First-principles data

Hf2Zr2C3Cl2 (space group P-3m1) by Meep, on r²SCAN+D4 => wire-grid extinction ratio at 193 nm 37.9 dB, wire-grid transmittance at 193 nm 27 %
NaAg2AsS4 (space group I-42m) by DFT (r2SCAN) => shear modulus 10.1 GPa, Young's modulus 28.0 GPa, Poisson ratio 0.39, density 3.89 g/cm³, hydrostatic bulk modulus 41.2 GPa, universal anisotropy index 1.7
CaLa2Se4 (space group I-42d) by r²SCAN and r²SCAN+rVV10 (remark: signs depend on the cell's orientation) => electrons' part of the Pockels coefficient (r41) -0.50 pm/V, electrons' part of the Pockels coefficient (r63) -0.51 pm/V
3R-WSe2 (space group R3m), oxygen-on-selenium substitution, under growth conditions most conducive to the defect, on the 3a site at (0, 0, 0.25) by r²SCAN+rVV10 with HSE06 band edges => formation energy with Fermi level at valence band top (charge 0) 0.66 eV
CuSe3Br (space group Pmna) by DFT (LDA) => isotropic shear modulus 14.7 GPa, isotropic Young's modulus 37.5 GPa, isotropic Poisson's ratio 0.271, elastic constant C11 85.3 GPa, elastic constant C12 13.8 GPa, elastic constant C13 27.7 GPa
Ca2Ta2O7 (space group C2/m) by DFT (r2SCAN) => mean phonon frequency (Ca) 235 cm-1, mean phonon frequency (Ta) 188 cm-1, mean phonon frequency (O) 439 cm-1
ZrTiSbAs (space group P-3m1) by DFT (r2SCAN) => volume 20.8 Å³/atom
Y3Ru2Ni (space group P4/mmm), +2% biaxial strain parallel to (110) by DFT (r2SCAN) => lattice constant a 3.407 Å, lattice constant c 10.25 Å, density 7.367 g/cm³, mean distance to the nearest neighbour 2.897 Å, shortest distance from Y to its first shell of neighbours 2.877 Å, longest distance from Y to its first shell of neighbours 3.023 Å
La3ONS2 (space group C2/m) by DFT (r2SCAN) => elastic constant (C44) 47.5 GPa, elastic constant (C55) 25.2 GPa, elastic constant (C66) 41.9 GPa, elastic constant (C15) 11.8 GPa, elastic constant (C25) 12.3 GPa, elastic constant (C35) 23.0 GPa
Ca2PdCu3Ge4 (space group P-4m2) by DFT (r2SCAN) => resistivity times mean free path along worst axis 20.3 ×10⁻¹⁶ Ω m²
SrCuSb (space group P-6m2) by r²SCAN+rVV10 => interband ε2 (0.5 eV) 3.9, interband ε2 (0.75 eV) 0.01, interband ε2 (1 eV) 0.00, interband ε2 (1.25 eV) 0.02, interband ε2 (1.5 eV) 0.45, interband ε2 (2 eV) 14
C8H14O12Zn (space group P-1) by r²SCAN+rVV10 => elastic constant (C24) 1.5 GPa, elastic constant (C25) -1.4 GPa, elastic constant (C26) 0.8 GPa, elastic constant (C34) 11.7 GPa, elastic constant (C35) -6.8 GPa, elastic constant (C36) 10.1 GPa
FrLi2As (0 1 0) surface (space group Pmmn), film 7.0 angstroms in thickness by TM (remark: doubtful: it includes the strain energy of another functional's geometry) => surface energy 0.41 J/m2
TcH6F12 (space group R-3) by hybrid DFT (HSE06) => sizes of the largest moments within atomic spheres (Tc) 0.53 μB
cubic gallium nitride (100)/tetragonal HgCdTe2(001) [zincblende (100)] interface by r²SCAN+rVV10 => work of separation 1.81 J/m², shortest distance across 2.10 Å, interface dipole 2.44 eV
tetragonal dizirconium silicide (001)/orthorhombic SrCaSi(100) interface by r²SCAN+rVV10 => shortest distance across 2.85 Å, interface dipole 2.57 eV